Computed values

Zr10Bi3Sb3 (space group P-62m) / DFT-r2SCAN / orbital-resolved DOS at E_F for Zr 4d (eV⁻¹ per Zr atom): 1.10 / orbital-resolved DOS at E_F for Bi 6s (eV⁻¹ per Bi atom): 0.028 / orbital-resolved DOS at E_F for Bi 6p (eV⁻¹ per Bi atom): 0.11 / orbital-resolved DOS at E_F for Sb 5s (eV⁻¹ per Sb atom): 0.012 / orbital-resolved DOS at E_F for Sb 5p (eV⁻¹ per Sb atom): 0.10
Y5ScAl6 (space group Immm) / DFT-r2SCAN / orbital-resolved DOS at E_F for Y 4d (eV⁻¹ per Y atom): 0.43 / orbital-resolved DOS at E_F for Sc 3d (eV⁻¹ per Sc atom): 0.48 / orbital-resolved DOS at E_F for Al 3p (eV⁻¹ per Al atom): 0.14
MgHf2ZrN4 (space group Imma) / DFT-r2SCAN / orbital-resolved DOS at E_F for Hf 5d (eV⁻¹ per Hf atom): 0.34 / orbital-resolved DOS at E_F for Zr 4d (eV⁻¹ per Zr atom): 0.56 / orbital-resolved DOS at E_F for N 2p (eV⁻¹ per N atom): 0.088
V11Fe (space group Immm) / DFT-r2SCAN / orbital-resolved DOS at E_F for V 3d (eV⁻¹ per V atom): 1.10 / orbital-resolved DOS at E_F for Fe 3d (eV⁻¹ per Fe atom): 0.45
V4GaPN2 (space group P-6m2) / DFT-r2SCAN / orbital-resolved DOS at E_F for V 3d (eV⁻¹ per V atom): 1.10 / orbital-resolved DOS at E_F for Ga 4s (eV⁻¹ per Ga atom): 0.040 / orbital-resolved DOS at E_F for Ga 4p (eV⁻¹ per Ga atom): 0.12 / orbital-resolved DOS at E_F for P 3p (eV⁻¹ per P atom): 0.079 / orbital-resolved DOS at E_F for N 2p (eV⁻¹ per N atom): 0.077
Sc3Bi2 (space group P4/m) / r2SCAN+rVV10 / orbital-resolved DOS at E_F for Sc 3d (eV⁻¹ per Sc atom): 1.06 / orbital-resolved DOS at E_F for Bi 6s (eV⁻¹ per Bi atom): 0.005 / orbital-resolved DOS at E_F for Bi 6p (eV⁻¹ per Bi atom): 0.077
TaV2Sn (space group P4/mmm) / DFT-r2SCAN / orbital-resolved DOS at E_F for Ta 5d (eV⁻¹ per Ta atom): 0.25 / orbital-resolved DOS at E_F for V 3d (eV⁻¹ per V atom): 0.75 / orbital-resolved DOS at E_F for Sn 5s (eV⁻¹ per Sn atom): 0.036 / orbital-resolved DOS at E_F for Sn 5p (eV⁻¹ per Sn atom): 0.11
Y2Ni12As7 (space group P-6) / DFT-r2SCAN / orbital-resolved DOS at E_F for Y 4d (eV⁻¹ per Y atom): 0.49 / orbital-resolved DOS at E_F for Ni 3d (eV⁻¹ per Ni atom): 0.59 / orbital-resolved DOS at E_F for As 4s (eV⁻¹ per As atom): 0.024 / orbital-resolved DOS at E_F for As 4p (eV⁻¹ per As atom): 0.29
Mg14CoCrO16 (space group P4/mmm) / r2SCAN+U / orbital-resolved DOS at E_F for Co 3d (eV⁻¹ per Co atom): 1.04 / orbital-resolved DOS at E_F for Cr 3d (eV⁻¹ per Cr atom): 0.21 / orbital-resolved DOS at E_F for O 2p (eV⁻¹ per O atom): 0.008
Sc5Hf2Zr4 (space group C2/m) / DFT-r2SCAN / orbital-resolved DOS at E_F for Sc 3d (eV⁻¹ per Sc atom): 0.97 / orbital-resolved DOS at E_F for Hf 5d (eV⁻¹ per Hf atom): 1.02 / orbital-resolved DOS at E_F for Zr 4d (eV⁻¹ per Zr atom): 1.08
LaRh4Ir2 (space group I4/mmm) / DFT-r2SCAN / orbital-resolved DOS at E_F for La 5d (eV⁻¹ per La atom): 0.36 / orbital-resolved DOS at E_F for La 4f (eV⁻¹ per La atom): 0.069 / orbital-resolved DOS at E_F for Rh 4d (eV⁻¹ per Rh atom): 1.46 / orbital-resolved DOS at E_F for Ir 5d (eV⁻¹ per Ir atom): 0.99
LaTaN2 (space group R-3m) / DFT-r2SCAN / orbital-resolved DOS at E_F for La 5d (eV⁻¹ per La atom): 0.38 / orbital-resolved DOS at E_F for La 4f (eV⁻¹ per La atom): 0.13 / orbital-resolved DOS at E_F for Ta 5d (eV⁻¹ per Ta atom): 0.68 / orbital-resolved DOS at E_F for N 2p (eV⁻¹ per N atom): 0.093
AgAu3Al (space group P21/c) / DFT-r2SCAN / orbital-resolved DOS at E_F for Ag 4d (eV⁻¹ per Ag atom): 0.052 / orbital-resolved DOS at E_F for Au 5d (eV⁻¹ per Au atom): 0.075 / orbital-resolved DOS at E_F for Al 3p (eV⁻¹ per Al atom): 0.37
Y5SiTe5 (space group C2/m) / r2SCAN+rVV10 / orbital-resolved DOS at E_F for Y 4d (eV⁻¹ per Y atom): 0.41 / orbital-resolved DOS at E_F for Si 3p (eV⁻¹ per Si atom): 0.072 / orbital-resolved DOS at E_F for Te 5s (eV⁻¹ per Te atom): 0.001 / orbital-resolved DOS at E_F for Te 5p (eV⁻¹ per Te atom): 0.041
Sc4Ta2In3N3 (space group C2/c) / DFT-r2SCAN / orbital-resolved DOS at E_F for Sc 3d (eV⁻¹ per Sc atom): 0.31 / orbital-resolved DOS at E_F for Ta 5d (eV⁻¹ per Ta atom): 0.46 / orbital-resolved DOS at E_F for In 5s (eV⁻¹ per In atom): 0.028 / orbital-resolved DOS at E_F for In 5p (eV⁻¹ per In atom): 0.15 / orbital-resolved DOS at E_F for N 2p (eV⁻¹ per N atom): 0.036
K4InNp3Se8 (space group R-3m) / r2SCAN+rVV10 / orbital-resolved DOS at E_F for In 5s (eV⁻¹ per In atom): 0.036 / orbital-resolved DOS at E_F for In 5p (eV⁻¹ per In atom): 0.003 / orbital-resolved DOS at E_F for Np 6d (eV⁻¹ per Np atom): 0.015 / orbital-resolved DOS at E_F for Np 5f (eV⁻¹ per Np atom): 0.45 / orbital-resolved DOS at E_F for Se 4p (eV⁻¹ per Se atom): 0.035
CaZn11Ge (space group C2/m) / DFT-r2SCAN / orbital-resolved DOS at E_F for Ca 3d (eV⁻¹ per Ca atom): 0.40 / orbital-resolved DOS at E_F for Zn 3d (eV⁻¹ per Zn atom): 0.007 / orbital-resolved DOS at E_F for Ge 4s (eV⁻¹ per Ge atom): 0.056 / orbital-resolved DOS at E_F for Ge 4p (eV⁻¹ per Ge atom): 0.29
Sr3Pd2O5 (space group Immm) / DFT-r2SCAN / orbital-resolved DOS at E_F for Sr 4d (eV⁻¹ per Sr atom): 0.003 / orbital-resolved DOS at E_F for Pd 4d (eV⁻¹ per Pd atom): 0.15 / orbital-resolved DOS at E_F for O 2p (eV⁻¹ per O atom): 0.050
NaSrFe4As4 (space group Cmmm) / DFT-r2SCAN / orbital-resolved DOS at E_F for Sr 4d (eV⁻¹ per Sr atom): 0.21 / orbital-resolved DOS at E_F for Fe 3d (eV⁻¹ per Fe atom): 0.89 / orbital-resolved DOS at E_F for As 4s (eV⁻¹ per As atom): 0.013 / orbital-resolved DOS at E_F for As 4p (eV⁻¹ per As atom): 0.097
BaAg9Zn3 (space group C2/m) / DFT-r2SCAN / orbital-resolved DOS at E_F for Ba 5d (eV⁻¹ per Ba atom): 0.80 / orbital-resolved DOS at E_F for Ag 4d (eV⁻¹ per Ag atom): 0.041 / orbital-resolved DOS at E_F for Zn 3d (eV⁻¹ per Zn atom): 0.007
ZrNi2Zn (space group Fm-3m) / DFT-r2SCAN / orbital-resolved DOS at E_F for Zr 4d (eV⁻¹ per Zr atom): 0.76 / orbital-resolved DOS at E_F for Ni 3d (eV⁻¹ per Ni atom): 0.60 / orbital-resolved DOS at E_F for Zn 3d (eV⁻¹ per Zn atom): 0.010
Sc3PdCu2 (space group P-3m1) / DFT-r2SCAN / orbital-resolved DOS at E_F for Sc 3d (eV⁻¹ per Sc atom): 0.75 / orbital-resolved DOS at E_F for Pd 4d (eV⁻¹ per Pd atom): 0.17 / orbital-resolved DOS at E_F for Cu 3d (eV⁻¹ per Cu atom): 0.11
Ce2Rh3Ge5 (space group Ibam) / DFT-r2SCAN / orbital-resolved DOS at E_F for Ce 5d (eV⁻¹ per Ce atom): 0.51 / orbital-resolved DOS at E_F for Ce 4f (eV⁻¹ per Ce atom): 1.34 / orbital-resolved DOS at E_F for Rh 4d (eV⁻¹ per Rh atom): 0.50 / orbital-resolved DOS at E_F for Ge 4s (eV⁻¹ per Ge atom): 0.027 / orbital-resolved DOS at E_F for Ge 4p (eV⁻¹ per Ge atom): 0.27
TiPtZn (space group P-3m1) / DFT-r2SCAN / orbital-resolved DOS at E_F for Ti 3d (eV⁻¹ per Ti atom): 0.56 / orbital-resolved DOS at E_F for Pt 5d (eV⁻¹ per Pt atom): 0.12 / orbital-resolved DOS at E_F for Zn 3d (eV⁻¹ per Zn atom): 0.007